First-principles data

calcium contact to the (110) face of silicon through a spacer of ZnS 3 planes thick by PBEsol → log₁₀(midgap DOS) 13.06 per eV and cm², ideal work of separation 1.28 J/m2